Simulation summary

r2SCAN meta-GGA run on monoclinic VMnNi₄ in C2/m finished: V magnetic moment = -1.32 Bohr magnetons, Mn magnetic moment = 3.22 Bohr magnetons
r2SCAN+U+rVV10 run on triclinic FeH₂C₈O₈F₁₂ in P1̄ finished: Fe magnetic moment = 3.49 Bohr magnetons
r2SCAN meta-GGA run on Y3Ru4Al12 in P63/mmc finished: Y magnetic moment = 0.06 Bohr magnetons
r2SCAN meta-GGA run on tetragonal La₅ScZn₄ in P4/mmm finished: Sc magnetic moment = 0.31 Bohr magnetons
r2SCAN meta-GGA run on monoclinic Ca₈Mg₂Ga in C2/m finished: Mg magnetic moment = 0.06 Bohr magnetons, Ga magnetic moment = 0.09 Bohr magnetons
r2SCAN meta-GGA run on hexagonal Sc₃Zr₃MnTe₂ in P6̄2m finished: Sc magnetic moment = 0.08 Bohr magnetons, Zr magnetic moment = -0.05 Bohr magnetons, Mn magnetic moment = 2.89 Bohr magnetons
r2SCAN meta-GGA run on Fe3Pd12Pt in P4/mmm finished: Pt magnetic moment = 0.20 Bohr magnetons
r2SCAN meta-GGA run on Fe5Sn in P-3m1 finished: Sn magnetic moment = -0.07 Bohr magnetons
r2SCAN meta-GGA run on HfNiRh4Zn2 in P4/mmm finished: Hf magnetic moment = -0.07 Bohr magnetons, Ni magnetic moment = 1.17 Bohr magnetons, Rh magnetic moment = 0.35 Bohr magnetons
r2SCAN+U run on monoclinic BaAgCuF₆ in C2 finished: Ag magnetic moment = 0.58 Bohr magnetons, Cu magnetic moment = 0.80 Bohr magnetons
r2SCAN meta-GGA run on orthorhombic Na₂PbPuF₈ in Pmmm finished: Pu magnetic moment = 3.55 Bohr magnetons
r2SCAN+U run on cubic CeNiF₆ in Fm3̄m finished: Ce magnetic moment = 0.07 Bohr magnetons, Ni magnetic moment = 1.74 Bohr magnetons